DFT results

Cu₂ScLuO₂Te₂ (P4mm, no. 99) was studied in r2SCAN, where its unit-cell volume equals 139.1 Å³ and its number of formula units Z equals 1.
PbZnSi (F-43m, no. 216) was studied in WC, where its unit-cell volume equals 276.7 Å³ and its number of atoms in the cell equals 12.
Within PET-OMat-S (machine-learned potential), In2Al2PAs3 (Pm) is found to have a unit-cell volume of 204.2 Å³, a number of formula units Z of 1 and a volume per atom of 25.52 Å³.
ZrSc₂BaO₆ (P4/mmm, no. 123) was studied in PET-OMat-S (machine-learned potential), where its unit-cell volume (10 atoms) equals 132.7 Å³.
Zn₂Cd₅Tm₂ (C2/m, no. 12) was studied in r2SCAN, where its unit-cell volume equals 371.0 Å³, its number of atoms in the cell equals 18 and its volume per atom equals 20.61 Å³.
Tl₂BrI (P4/mmm, no. 123) was studied in PBEsol, where its unit-cell volume equals 153.4 Å³ and its number of formula units Z equals 1.
Within LDA, In3Al3P5Sb (P3m1) is found to have a unit-cell volume of 282.9 Å³ and a number of atoms in the cell of 12.
HfTaNb2Si8 (Imm2) was studied in PBEsol, where its unit-cell volume (24 atoms) equals 361.4 Å³.